First-principles data

r2SCAN gives Mg₂SeS [P3m1] (remark: signs depend on the cell's orientation) an electrons' part of the Pockels coefficient (r33) of 0.06 pm/V, an electrons' part of the Pockels coefficient (r13) of -0.25 pm/V, an electrons' part of the Pockels coefficient (r51) of -0.24 pm/V and an electrons' part of the Pockels coefficient (r22) of 0.00 pm/V.

r2SCAN predicts that RhPS [Pca2₁] (remark: signs depend on the cell's orientation) has an electrons' part of the Pockels coefficient (r33) of -0.45 pm/V, an electrons' part of the Pockels coefficient (r23) of 0.18 pm/V, an electrons' part of the Pockels coefficient (r13) of 0.33 pm/V, an electrons' part of the Pockels coefficient (r51) of 0.33 pm/V and an electrons' part of the Pockels coefficient (r42) of 0.18 pm/V.

r2SCAN predicts that Ti₂CaBaN₄ [P4mm] (remark: signs depend on the cell's orientation) has an electrons' part of the Pockels coefficient (r51) of -0.94 pm/V, an electrons' part of the Pockels coefficient (r13) of -0.82 pm/V and an electrons' part of the Pockels coefficient (r33) of -1.85 pm/V.

r2SCAN gives ZnCdS₂ [Cm] (remark: signs depend on the cell's orientation) an electrons' part of the Pockels coefficient (r11) of -1.81 pm/V, an electrons' part of the Pockels coefficient (r42) of 1.44 pm/V, an electrons' part of the Pockels coefficient (r23) of 1.46 pm/V, an electrons' part of the Pockels coefficient (r31) of 1.09 pm/V, an electrons' part of the Pockels coefficient (r53) of 1.11 pm/V and an electrons' part of the Pockels coefficient (r33) of -0.96 pm/V.

r2SCAN predicts that HfBaGe₂O₇ [C2] (remark: signs depend on the cell's orientation) has an electrons' part of the Pockels coefficient (r32) of -0.26 pm/V, an electrons' part of the Pockels coefficient (r43) of -0.25 pm/V, an electrons' part of the Pockels coefficient (r41) of 0.24 pm/V, an electrons' part of the Pockels coefficient (r12) of 0.09 pm/V, an electrons' part of the Pockels coefficient (r52) of 0.24 pm/V and an electrons' part of the Pockels coefficient (r61) of 0.10 pm/V.

r2SCAN gives SnIn₂ZnP₄ [I4̄2m] (remark: signs depend on the cell's orientation) an electrons' part of the Pockels coefficient (r63) of -3.16 pm/V and an electrons' part of the Pockels coefficient (r41) of -3.16 pm/V.

r²SCAN and r²SCAN+rVV10 predicts that La₂BaSe₄ [I4̄2d] (remark: signs depend on the cell's orientation) has an electrons' part of the Pockels coefficient (r41) of -0.54 pm/V and an electrons' part of the Pockels coefficient (r63) of -0.52 pm/V.

r2SCAN gives In7RhGeO8 [F-43m] (remark: signs depend on the cell's orientation) an electrons' part of the Pockels coefficient (r41) of -3.78 pm/V.